Simulation summary

- Ba₃Nb₆Si₄O₂₆ (P-62m, hexagonal), p-type conduction: r2SCAN with spin–orbit coupling (remark: The holes are so heavy that they may hop rather than move in bands, which the calculation assumes) (S²σ/τ)_max at room temperature 13 ×10¹⁰ W/(m K² s), (S²σ/τ)_max at T = 600 K 13 ×10¹⁰ W/(m K² s), (S²σ/τ)_max at T = 900 K 12 ×10¹⁰ W/(m K² s)
- stibioclaudetite (SbAsO₃) (P2₁/c, monoclinic), V_O center, Wyck. 4e, frac. coords [0.14, 0.21, 0.57]: r2SCAN+rVV10 with HSE06 band edges (remark: further charges may be stable) (+2/0) level relative to the valence band maximum 1.58 eV, (+2/0) level's depth below the conduction band minimum 2.92 eV, (0/-2) level relative to the valence band maximum 3.67 eV, (0/-2) level's depth below the conduction band minimum 0.82 eV
- InGa₂AlSb₄ (P-42m, tetragonal), ε_biax = +2% in the (001) plane: DFT-PBEsol (remark: without LO-TO splitting) highest-frequency Γ mode without LO–TO splitting 296 1/cm
- Nb₃MoN₄ (P-6m2, hexagonal), ε_biax = +1% in the (0001) plane: DFT (r2SCAN) lattice parameter a 2.984 Å, c lattice constant 11.06 Å, theoretical density 8.386 g/cm^3, mean NN distance 2.201 Å, shortest center-to-vertex distance in the Mo coordination polyhedron 2.182 Å, longest center-to-vertex distance in the Mo coordination polyhedron 2.182 Å
- LaRe₄GeSi (Amm2, orthorhombic): DFT (r2SCAN) heat of formation -0.41 eV/atom
- RaHfF₆ (R-3m, rhombohedral): DFT (r2SCAN) conduction-band density-of-states effective mass 0.71 m_0, Nc at room temperature 1.5e+19 cm⁻³, energy separation to the next conduction band 0.48 eV, effective mass of holes 3.6 m_0, hole DOS mass mdh 4.5 m_0, VB effective density of states at room temperature 2.4e+20 cm⁻³
- Pd₆SnAs (P4/mmm, tetragonal): DFT (r2SCAN) volume-normalised absorption cross-section of a small spherical particle in water over 400–700 nm 12 μm²/μm³, volume-normalised absorption cross-section of a small spherical particle in water over 700–1350 nm 3.2 μm²/μm³
- CuAlSe2 (Pmn21): DFT-PBEsol heat of formation -0.53 eV/atom